First-principles data

rocksalt SrO in Fm-3m by DFT-HSE06 (remark: or more) -> smallest HSE06-calculated vertical energy difference between the electron band and the next band near the CB edge 3 eV